Simulation summary

| formula | space group | method | remark | result |
|---|---|---|---|---|
| Co3PdPt2 | Amm2, No. 38 | DFT (PBEsol) | - | conventional cell volume (Z = 2) 154.5 Å³ |
| In2GaNAs2 | P3m1, No. 156 | r²SCAN+SOC | - | unit cell volume (Z = 1) 131.5 Å³; volume per atom 21.92 Å³ |
| lithium antimonide | Pm-3n, No. 223 | DFT-LDA | - | conventional cell volume (Z = 2) 134.3 Å³; volume per atom 16.79 Å³ |
| MgZr2C | P63/mmc, No. 194 | r2SCAN meta-GGA | - | cell volume 153.1 Å³; number of atoms in the cell 8 |
| Fr2Pd3Te4 | Fmmm, No. 69 | r2SCAN meta-GGA | - | unit cell volume (Z = 4) 1278 Å³ |
| CuAlF6 | R32, No. 155 | DFT (PBE) | - | volume of the conventional unit cell (hexagonal axes) 570.7 Å³; number of atoms in the cell 48 |
| Sr2PbRuO6 | I4/m, No. 87 | DFT (PBE) | - | conventional cell volume 289.8 Å³; number of formula units Z 2; volume per atom 14.49 Å³ |
| Y4In2O | P21/m | DFT (PBEsol) | - | unit-cell volume (14 atoms) 356.0 Å³; volume per atom 25.43 Å³ |
| PtSeTe | P3m1 | DFT (PBEsol) | - | volume of the conventional unit cell 65.55 Å³; number of atoms in the cell 3 |
| NaLiH2Se2 | Pnn2 | r2SCAN meta-GGA | - | volume of the unit cell (12 atoms) 265.9 Å³; volume per atom 22.15 Å³ |
| MgFeCrO4 | P4122 | r²SCAN+U | - | unit-cell volume (28 atoms) 289.0 Å³ |
| lithium fluoride | P63/mmc, No. 194 | WC | - | cell volume (Z = 2) 37.90 Å³; volume per atom 9.476 Å³ |
| BaTiMnAs2O | Pmmm, No. 47 | r2SCAN meta-GGA | - | unit cell volume 118.7 Å³; number of atoms in the cell 6 |
| lithium thiocyanate | Pnma, No. 62 | DFT (PBE) | - | unit cell volume 264.0 Å³; number of atoms in the cell 16 |
| YSc3C2 | R-3m, No. 166 | DFT (PBEsol) | - | cell volume (hexagonal axes, Z = 6) 667.9 Å³ |
| InBiSe2 | C2/m, No. 12 | PET-MAD-S 1.6 (machine-learned potential) | - | volume of the unit cell (Z = 4) 491.7 Å³ |
| Lu2Zr5O13 | I-4m2 | r²SCAN+rVV10 | - | conventional cell volume 476.0 Å³; number of atoms in the cell 40 |
| ZrN | P63/mmc | PET-OMAD-S (machine-learned potential) | - | unit cell volume (4 atoms) 49.01 Å³ |
| Si2GeC | P-4m2 | DFT (PBE) | - | cell volume 61.20 Å³; number of atoms in the cell 4 |
| FePb2TaO6 | Fm-3m, No. 225 | PET-OMat-S (machine-learned potential) | not the ground state | unit cell volume (Z = 4) 506.6 Å³; volume per atom 12.66 Å³ |
| selenium | P3121, No. 152 | MACE-MPA-0+D3(BJ) (machine-learned potential) | doubtful: it relaxed to a cell whose proportions differ from the given one's by over 8% | unit cell volume (3 atoms) 86.15 Å³; volume per atom 28.72 Å³ |
| B19 WIr | Pmma | CHGNet 0.3.0 (machine-learned potential) | - | cell volume V 60.94 Å³; number of formula units Z 2 |
| Sc2PtSi3 | Fmmm, No. 69 | r2SCAN meta-GGA | - | unit cell volume (Z = 8) 832.8 Å³; volume per atom 17.35 Å³ |
| SrLaIr4 | F-43m, No. 216 | r²SCAN-L | - | conventional cell volume 465.3 Å³; number of formula units Z 4; volume per atom 19.39 Å³ |